Compound  Symmetry  Functional  Remark  Result
In1 Sb1 Te3  P2/m, no. 10  r2SCAN+D3(BJ)  -  conventional cell volume 319.0 Å³; number of formula units Z 2; volume per atom 31.90 Å³
Cs1 Nb1 Se4 Tl2  I-42m, no. 121  TPSS  -  conventional cell volume (16 atoms) 564.1 Å³
Br2 I5 Rb3 Sn2  I4/mmm, no. 139  r2SCAN+rVV10  -  conventional cell volume (Z = 2) 1105 Å³; volume per atom 46.06 Å³
Mo4 Nb3 Ta1  P4/mmm, no. 123  rMS-RPBEl  -  conventional cell volume 132.6 Å³; number of formula units Z 1
Ga2 Se1 Te1  P-6m2, no. 187  rev-vdW-DF2  -  conventional cell volume 445.8 Å³; number of formula units Z 4; volume per atom 27.87 Å³
Ba3 Ir1 O6  C2/m, no. 12  optPBE-vdW  not the ground state  conventional cell volume (20 atoms) 345.2 Å³
Ag1 Ba1 In3  I4mm, no. 107  r2SCAN  -  conventional cell volume 282.8 Å³; number of formula units Z 2
RbCdAs3O6  P3  r2SCAN  -  conventional cell volume (11 atoms) 194.7 Å³
Ag1 As4 Cu3 O4 Th4  I-42m, no. 121  PBEsol  -  conventional cell volume (Z = 2) 528.6 Å³; volume per atom 16.52 Å³
As1 F4 P3 Sr4  Cm, no. 8  r2SCAN  -  conventional cell volume (Z = 2) 470.5 Å³
F4 Mn1 Na4 O1  P3m1, no. 156  r2SCAN+U  -  conventional cell volume 249.2 Å³; number of formula units Z 2
β-copper(I) tetraiodomercurate(II)  -  HSE06+D3  -  conventional cell volume (14 atoms) 433.9 Å³; volume per atom 30.99 Å³